[r2SCAN + SOC] SrB6 (Pm-3m) (remark: The undoped crystal's own electrons and holes change the coefficient by 10 μV/K or more up to 10¹⁹ per cm³ at 300 K, up to 10²⁰ at 600 K and up to 10²⁰ at 900 K, and the second set's often at heavier doping and lower temperature too. Those values hang on the gap, and on giving electrons and holes the same relaxation time. r2SCAN usually makes a gap too narrow. HSE06 gives these bands a gap of 0.41 eV): intrinsic Seebeck coefficient at 300 K = 13 uV/K, intrinsic Seebeck coefficient at 600 K = 10 uV/K, intrinsic Seebeck coefficient at 900 K = 6 uV/K
[r2SCAN + SOC] CTlZr₂ MAX phase (remark: The undoped crystal's own electrons and holes change the coefficient by 10 μV/K or more up to 10²¹ per cm³ at 300 K, up to 10²¹ at 600 K and up to 10²¹ at 900 K, and the second set's often at heavier doping and lower temperature too. Those values hang on the overlap, and on giving electrons and holes the same relaxation time. r2SCAN can close a real gap. HSE06 gives these bands no gap): intrinsic Seebeck coefficient at 300 K = 10 uV/K, intrinsic Seebeck coefficient at 600 K = 16 uV/K, intrinsic Seebeck coefficient at 900 K = 20 uV/K
[r2SCAN + SOC] CdS (P63mc): intrinsic Seebeck coefficient at 900 K = -680 uV/K
[HSE06 + SOC] BaAgBiSe3 (P21/m): Seebeck coefficient α (undoped, direction of maximum σ, T = 600 K) = -471 uV/K, Seebeck coefficient α (undoped, direction of maximum σ, T = 900 K) = -348 uV/K, zero-doping Seebeck coefficient at 600 K in the second most conductive principal direction = -805 uV/K, zero-doping Seebeck coefficient at 900 K in the second most conductive principal direction = -559 uV/K, undoped Seebeck coefficient along the third-best conducting direction at 600 K = -543 uV/K, undoped Seebeck coefficient along the third-best conducting direction at 900 K = -22 uV/K
[r2SCAN + SOC] Zn2GeSiAs4 (I-42m) (remark: The undoped crystal's own electrons and holes change the coefficient by 10 μV/K or more up to 10¹⁹ per cm³ at 300 K, up to 10²⁰ at 600 K and up to 10²⁰ at 900 K, and the second set's often at heavier doping and lower temperature too. Those values, of which some even have their sign reversed, hang on the overlap, and on giving electrons and holes the same relaxation time. r2SCAN can close a real gap. HSE06 gives these bands a gap of 0.35 eV): Sa (undoped, 300 K) = -47 uV/K, Sa (undoped, 600 K) = -44 uV/K, Sa (undoped, 900 K) = -41 uV/K, intrinsic c-axis thermopower at 300 K = -40 uV/K, intrinsic c-axis thermopower at 600 K = -20 uV/K, intrinsic c-axis thermopower at 900 K = -2 uV/K
[HSE06 + SOC] 2H-LiNbS₂ (P6₃/mmc): Sa (undoped, 600 K) = 86 uV/K, Sa (undoped, 900 K) = 68 uV/K
[r2SCAN + SOC] BaSrAs₆ (barium strontium arsenide) (Cm) (remark: The undoped crystal's own electrons and holes change the coefficient by 10 μV/K or more up to 10²⁰ per cm³ at 300 K, up to 10²⁰ at 600 K and up to 10²⁰ at 900 K, and the second set's often at heavier doping and lower temperature too. Those values, of which some even have their sign reversed, hang on the overlap, and on giving electrons and holes the same relaxation time. r2SCAN can close a real gap. HSE06 gives these bands a gap of 0.03 eV): intrinsic Seebeck coefficient at 300 K = 12 uV/K, intrinsic Seebeck coefficient at 600 K = 3 uV/K, intrinsic Seebeck coefficient at 900 K = -11 uV/K
[HSE06 + SOC] beta-P₄Ru (P-1): Seebeck coefficient α (undoped, direction of maximum σ, T = 900 K) = 370 uV/K, zero-doping Seebeck coefficient at 900 K in the second most conductive principal direction = -209 uV/K, undoped Seebeck coefficient along the third-best conducting direction at 900 K = -453 uV/K
[r2SCAN + SOC] SrRh₂B₂ (strontium rhodium boride) (Fddd) (remark: The undoped crystal's own electrons and holes change the coefficient by 10 μV/K or more up to 10²¹ per cm³ at 300 K, up to 10²¹ at 600 K and up to 10²¹ at 900 K, and the second set's often at heavier doping and lower temperature too. Those values hang on the overlap, and on giving electrons and holes the same relaxation time. r2SCAN can close a real gap. HSE06 gives these bands no gap): intrinsic c-axis thermopower at 300 K = 45 uV/K, intrinsic c-axis thermopower at 600 K = 73 uV/K, intrinsic c-axis thermopower at 900 K = 77 uV/K
[HSE06 + SOC] NaLi₃Si₆ (sodium lithium silicide) (Pnma): Sa (undoped, 300 K) = 616 uV/K, Sa (undoped, 600 K) = 302 uV/K, Sa (undoped, 900 K) = 208 uV/K, thermoelectric power of the undoped crystal parallel to the b axis at 300 K = -512 uV/K, thermoelectric power of the undoped crystal parallel to the b axis at 600 K = -307 uV/K, thermoelectric power of the undoped crystal parallel to the b axis at 900 K = -240 uV/K
[r2SCAN + SOC] Cd₄Se₃Te (P-43m) (remark: The undoped crystal's own electrons and holes change the coefficient by 10 μV/K or more up to 10¹⁸ per cm³ at 900 K, and the second set's often at heavier doping and lower temperature too. Those values hang on the gap, and on giving electrons and holes the same relaxation time. r2SCAN usually makes a gap too narrow. HSE06 gives these bands a gap of 1.21 eV): intrinsic Seebeck coefficient at 600 K = -512 uV/K, intrinsic Seebeck coefficient at 900 K = -339 uV/K
[r2SCAN + SOC] ThB₆ (thorium boride) (Pm-3m) (remark: The undoped crystal's own electrons and holes change the coefficient by 10 μV/K or more up to 10²¹ per cm³ at 300 K, up to 10²¹ at 600 K and up to 10²¹ at 900 K, and the second set's often at heavier doping and lower temperature too. Those values, of which some even have their sign reversed, hang on the overlap, and on giving electrons and holes the same relaxation time. r2SCAN can close a real gap): intrinsic Seebeck coefficient at 300 K = -1 uV/K, intrinsic Seebeck coefficient at 600 K = -2 uV/K, intrinsic Seebeck coefficient at 900 K = -3 uV/K
[HSE06 + SOC] Sb₄Se₃Te₃ (Cm): Seebeck coefficient α (undoped, direction of maximum σ, T = 300 K) = -16 uV/K, Seebeck coefficient α (undoped, direction of maximum σ, T = 600 K) = -4 uV/K, Seebeck coefficient α (undoped, direction of maximum σ, T = 900 K) = 1 uV/K, zero-doping Seebeck coefficient at 300 K in the second most conductive principal direction = -35 uV/K, zero-doping Seebeck coefficient at 600 K in the second most conductive principal direction = -23 uV/K, zero-doping Seebeck coefficient at 900 K in the second most conductive principal direction = -10 uV/K
[HSE06 + SOC] GeScSe₃ (Cmc2₁): intrinsic Seebeck coefficient at 300 K = 3 uV/K, intrinsic Seebeck coefficient at 600 K = 4 uV/K, intrinsic Seebeck coefficient at 900 K = 3 uV/K
[r2SCAN + SOC] Ag₂PdCl₄ (silver palladium chloride) (Cmce) (remark: The undoped crystal's own electrons and holes change the coefficient by 10 μV/K or more up to 10¹⁸ per cm³ at 900 K, and the second set's often at heavier doping and lower temperature too. Those values hang on the gap, and on giving electrons and holes the same relaxation time. r2SCAN usually makes a gap too narrow. HSE06 gives these bands a gap of 2.32 eV): Sa (undoped, 600 K) = 788 uV/K, Sa (undoped, 900 K) = 602 uV/K, thermoelectric power of the undoped crystal parallel to the b axis at 600 K = 719 uV/K, thermoelectric power of the undoped crystal parallel to the b axis at 900 K = 581 uV/K, intrinsic c-axis thermopower at 600 K = 704 uV/K, intrinsic c-axis thermopower at 900 K = 568 uV/K
[HSE06 + SOC] Ca₂GeSe₃ (Immm): intrinsic Seebeck coefficient at 900 K = -438 uV/K